Simulation summary

| Formula | Symmetry | Theory | Result | expt. |
|---|---|---|---|---|
| MgHfO3 | R-3 | r2SCAN | stiffness coefficient c15 -11.9 GPa | - |
| ScRh5In4 | P4/mmm | r2SCAN | ε″ (interband, 0.5 eV) 29; ε″ (interband, 0.75 eV) 38; ε″ (interband, 1 eV) 32; ε″ (interband, 1.25 eV) 23; ε″ (interband, 1.5 eV) 18; ε″ (interband, 2 eV) 16 | - |
| alpha-tin telluride | - | r2SCAN | calculated lowest direct bandgap 0.39 eV | SnTe (Fm-3m): band gap 0.18 eV |
| B2 TlNd | - | r2SCAN | Eliashberg coupling constant λ 0.28; proportion of the total e-ph coupling strength λ carried by the three lowest-lying branches 69 %; critical temperature for superconductivity with the 4f electrons treated as nonmagnetic 0.00 K; anisotropic superconducting T_c neglecting 4f magnetic moments 0.00 K; renormalized Sommerfeld coefficient γ_0(1 + λ_ep) 4.0 mJ/(K² mol of formula units); density of states at the Fermi level for both spins 0.67 per eV per atom | - |
| C8H7ClO | P2_12_12_1 | r²SCAN+rVV10 shifted to the HSE06 gap | E_onset (direct absorption, α = 1/μm) 4.41 eV; calculated E_onset − E_g 0.30 eV; E_onset (direct absorption, α = 10/μm) 4.52 eV; α at 589 nm (direct transitions only) 0.00 per μm; maximum theoretical PV efficiency for a 0.5-micrometer-thick absorber (direct absorption only) 0.0 % | - |
| W2O3 | P63/mmc | rVV10 | ΔH_f -1.21 eV/atom | - |
| Pt(111) on Ti-ended PbTiO3(100) (tetragonal perovskite structure) | - | r²SCAN+rVV10 | separation between the metal and substrate slabs 2.21 Å | - |
| CsP3O8 | P-3 | r²SCAN+rVV10 | bulk modulus B_0 54 GPa | - |